Computed values

Sc4PTe3 (Cmmm) was studied in DFT (r2SCAN), where its average Bader charge of Sc equals 1.57 e, its average Bader charge of P equals -2.14 e and its average Bader charge of Te equals -1.38 e.
PaSr2K3O6 (C2/m) was studied in DFT (r2SCAN), where its average Bader charge of K equals 0.81 e, its average Bader charge of Sr equals 1.56 e, its average Bader charge of Pa equals 2.83 e and its average Bader charge of O equals -1.40 e.
Within r2SCAN+rVV10, Y4GeBiTe2 (P2/m) is found to have an average Bader charge of Y of 1.71 e, an average Bader charge of Ge of -2.17 e, an average Bader charge of Bi of -1.75 e and an average Bader charge of Te of -1.46 e.
Within DFT (r2SCAN), Co5Fe3 (Cmmm) is found to have an average Bader charge of Fe of 0.26 e and an average Bader charge of Co of -0.16 e.
Fe(CO3)2 (P-3) was studied in r2SCAN+U+rVV10, where its average Bader charge of Fe equals 2.05 e, its average Bader charge of C equals 2.43 e and its average Bader charge of O equals -1.15 e.
Within r2SCAN+rVV10, Ca3Rh2Bi4 (C2/m) is found to have an average Bader charge of Ca of 1.38 e, an average Bader charge of Rh of -0.77 e and an average Bader charge of Bi of -0.65 e.
Within DFT (r2SCAN), Ga6PuPa (P-6m2) is found to have an average Bader charge of Pa of 1.44 e, an average Bader charge of Pu of 1.17 e and an average Bader charge of Ga of -0.43 e.
Ba8P5H (I-4) was studied in r2SCAN+rVV10, where its average Bader charge of Ba equals 1.27 e, its average Bader charge of P equals -1.88 e and its average Bader charge of H equals -0.78 e.